Q: What does BEEF-vdW give for AgCu2PS4 (space group Pmn21)?
A: The unit cell volume (Z = 2) is 310.2 Å³.

Q: What does DFT (PBEsol) give for TaCuZn2 (space group Cmmm)?
A: The unit cell volume (8 atoms) is 111.1 Å³.